Simulation summary

Y₃RhGa₅ (P-62m, hexagonal) by r2SCAN meta-GGA => average Bader volume of Y 15.9 Å^3, average Bader volume of Rh 22.5 Å^3, average Bader volume of Ga 21.3 Å^3
CsRb₂UO₄ (C2/m, monoclinic) by r2SCAN+U => average Bader volume of Cs 32.3 Å^3, average Bader volume of Rb 26.5 Å^3, average Bader volume of U 16.5 Å^3, average Bader volume of O 16.4 Å^3
MgGa₄S₇ (Pmn2₁, orthorhombic) by r2SCAN meta-GGA => average Bader volume of Mg 7.5 Å^3, average Bader volume of Ga 12.6 Å^3, average Bader volume of S 30.9 Å^3
Cu₄GaP₁₀ (R3m, rhombohedral) by r2SCAN meta-GGA => average Bader volume of Cu 14.0 Å^3, average Bader volume of Ga 15.5 Å^3, average Bader volume of P 18.1 Å^3
cubic Mg₂Ge by r2SCAN meta-GGA => average Bader volume of Mg 7.3 Å^3, average Bader volume of Ge 50.0 Å^3
Sr4Ag (Fdd2) by r2SCAN meta-GGA => average Bader volume of Sr 45.0 Å^3, average Bader volume of Ag 67.9 Å^3
FeH2P3O10 (P21/c) by r2SCAN+U => average Bader volume of Fe 7.4 Å^3, average Bader volume of H 1.6 Å^3, average Bader volume of P 2.8 Å^3, average Bader volume of O 16.3 Å^3
Fe₄Ti₂O₉ (P1, triclinic) by r2SCAN+U => average Bader volume of Fe 8.6 Å^3, average Bader volume of Ti 7.0 Å^3, average Bader volume of O 12.0 Å^3
La₂Ni₃Ga (Fmmm, orthorhombic) by r2SCAN meta-GGA => average Bader volume of La 22.3 Å^3, average Bader volume of Ni 18.8 Å^3, average Bader volume of Ga 19.9 Å^3
Y₄PtTeS₂ (P2/m, monoclinic) by r2SCAN meta-GGA => average Bader volume of Y 15.7 Å^3, average Bader volume of Pt 35.2 Å^3, average Bader volume of Te 37.5 Å^3, average Bader volume of S 28.8 Å^3
ZrPd₅Au₆ (Immm, orthorhombic) by r2SCAN meta-GGA => average Bader volume of Zr 12.2 Å^3, average Bader volume of Pd 15.7 Å^3, average Bader volume of Au 18.0 Å^3
Hg4TeS3 (Pmn21) by r2SCAN+rVV10 => average Bader volume of Hg 26.2 Å^3, average Bader volume of Te 37.6 Å^3, average Bader volume of S 26.3 Å^3